magnesium zinc oxide MgZn2O3 (#36) | r2SCAN+rVV10 | E_f: -2.08 eV/atom
intermetallic MnNi6 (#166) | GGA-PBEsol | E_f: 0.02 eV/atom
Cs3BO3 (#176) | r²SCAN | E_f: -2.05 eV/atom
intermetallic ReIr5 (#65) | WC (remark: doubtful: it includes the strain energy of another functional's geometry) | E_f: -0.10 eV/atom
Rb3Np2O5F2 (#139) | r²SCAN | E_f: -3.08 eV/atom
NaClF6 (#12) | r2SCAN+rVV10 | E_f: -1.24 eV/atom
KB6 (Pm-3m) | BEEF-vdW | E_f: -0.04 eV/atom
tantalum niobium sulfide TaNb2S6 (#8) | DFT-LDA | E_f: -1.34 eV/atom
yttrium zinc germanide YZn4Ge2 (#166) | r²SCAN | E_f: -0.17 eV/atom
Mg3Pb3Se5Te (#156) | r²SCAN | E_f: -0.91 eV/atom
ordered Ta0.5Nb0.5PO5 (#38) | r2SCAN+D3(BJ) | E_f: -2.46 eV/atom
Fe2Ni3Ir5 (C2/m) | r²SCAN | E_f: -0.07 eV/atom
gold tin arsenide AuSn5As4 (#139) | r2SCAN+rVV10 | E_f: -0.08 eV/atom
rubidium strontium cadmium iodide Rb2SrCdI6 (#148) | r2SCAN+rVV10 | E_f: -1.45 eV/atom
intermetallic Mg2Pd4Al3 (#12) | r²SCAN | E_f: -0.76 eV/atom
lithium silver antimonide LiAg2Sb (#59) | r²SCAN | E_f: -0.25 eV/atom
NiPd5GeSi2 (#38) | SOGGA11 | E_f: -0.59 eV/atom
Cs2Pb2TeS2 (#12) | r2SCAN+rVV10 | E_f: -0.84 eV/atom
CuPS3 (#136) | r2SCAN+rVV10 | E_f: -0.30 eV/atom
intermetallic Rh4AuZnGa2 (#123) | r²SCAN | E_f: -0.43 eV/atom
BaRuIrGe2 (I-4m2) | PET-OMat-S (machine-learned potential) | E_f: -0.52 eV/atom
potassium magnesium zinc selenide K2MgZn2Se4 (#12) | DFT-LDA | E_f: -1.06 eV/atom
intermetallic Y2Ir5Ga4 (#69) | r²SCAN | E_f: -0.69 eV/atom
magnesium cadmium zinc oxide MgCdZnO3 (#11) | r²SCAN | E_f: -1.86 eV/atom
lithium calcium antimonide Li4CaSb2 (#166) | r²SCAN | E_f: -0.90 eV/atom
Cd3Hg3S2Se4 (#156) | GGA-PBEsol | E_f: -0.37 eV/atom
terbium bromide TbBr (#166) | r2SCAN+D4 | E_f: -1.47 eV/atom
intermetallic VCr2Mn3 (#123) | SCAN (remark: doubtful: it includes the strain energy of another functional's geometry) | E_f: 0.07 eV/atom
Mg6Te5Se (#12) | GGA-PBEsol | E_f: -0.89 eV/atom
zirconium nickel germanide ZrNiGe (#62) | r²SCAN | E_f: -0.82 eV/atom
barium lanthanum titanium nitride BaLaTi2N4 (#99) | r²SCAN | E_f: -1.56 eV/atom
intermetallic MnCoAl2 (#123) | r²SCAN | E_f: -0.37 eV/atom